DFT results

Formula & Space group & Functional & Result \\
\hline
monoclinic GaVO4 (gallium vanadate) & C2/m, no. 12 & r²SCAN & nearest neighbours (V–O) 1.64 Å; nearest neighbours (Ga–O) 1.88 Å \\
monoclinic rubidium thallium telluride (RbTlTe5) & Cm, no. 8 & r2SCAN+rVV10 & nearest neighbours (Te–Te) 2.81 Å; nearest neighbours (Tl–Te) 3.46 Å; nearest neighbours (Rb–Te) 3.64 Å \\
monoclinic intermetallic CaCuAu4 & C2/m, no. 12 & r²SCAN & nearest neighbours (Cu–Cu) 2.40 Å; nearest neighbours (Cu–Au) 2.55 Å; nearest neighbours (Ca–Au) 2.96 Å \\
monoclinic Ag4Te3Se2 & C2/m, no. 12 & r2SCAN+rVV10 & nearest neighbours (Te–Se) 2.58 Å; nearest neighbours (Ag–Se) 2.59 Å; nearest neighbours (Ag–Te) 2.69 Å \\
C16H11F3O & P-1 & r2SCAN+rVV10 & nearest neighbours (C–H) 1.08 Å; nearest neighbours (C–O) 1.23 Å; nearest neighbours (C–C) 1.34 Å; nearest neighbours (C–F) 1.34 Å \\
monoclinic strontium bismuth manganese oxide (SrBiMn2O6) & Cm, no. 8 & r2SCAN+U & nearest neighbours (Mn–O) 1.92 Å; nearest neighbours (Bi–O) 2.31 Å; nearest neighbours (Sr–O) 2.55 Å \\
tetragonal intermetallic Ti2Pd3Ag & P4/mmm, no. 123 & r²SCAN & nearest neighbours (Ti–Pd) 2.63 Å; nearest neighbours (Pd–Ag) 2.84 Å \\
tetragonal intermetallic LuNbOs2 & P4/mmm, no. 123 & r²SCAN & nearest neighbours (Nb–Os) 2.73 Å; nearest neighbours (Lu–Os) 2.90 Å \\
alpha-Eu2GeS4 & - & r²SCAN & nearest neighbours (Ge–S) 2.21 Å; nearest neighbours (Eu–S) 2.94 Å \\
monoclinic B3S3Br3 & P21/c, no. 14 & r2SCAN+rVV10 & nearest neighbours (B–S) 1.80 Å; nearest neighbours (B–Br) 1.92 Å \\
CaZnGa & P63/mmc & r²SCAN & nearest neighbours (Zn–Ga) 2.58 Å; nearest neighbours (Ca–Ga) 3.12 Å; nearest neighbours (Ca–Zn) 3.15 Å \\
monoclinic La4AuTe2Se & P2/m, no. 10 & r2SCAN+rVV10 & nearest neighbours (La–Au) 3.03 Å; nearest neighbours (La–Se) 3.07 Å; nearest neighbours (La–Te) 3.23 Å \\
monoclinic cesium yttrium actinium selenide (Cs3YAc2Se6) & C2/m, no. 12 & r2SCAN+rVV10 & nearest neighbours (Y–Se) 2.92 Å; nearest neighbours (Ac–Se) 3.11 Å; nearest neighbours (Cs–Se) 3.58 Å \\
tetragonal barium zirconium arsenide (BaZrAs) & P4/nmm, no. 129 & r2SCAN+rVV10 & nearest neighbours (Zr–As) 2.82 Å; nearest neighbours (Ba–As) 3.35 Å \\
hexagonal BaGeO3 (barium germanate) & P-62m, no. 189 & r²SCAN & nearest neighbours (Ge–O) 1.72 Å; nearest neighbours (Ba–O) 2.62 Å \\
ScRh2 & Fd-3m & r²SCAN & nearest neighbours (Rh–Rh) 2.58 Å; nearest neighbours (Sc–Rh) 3.02 Å \\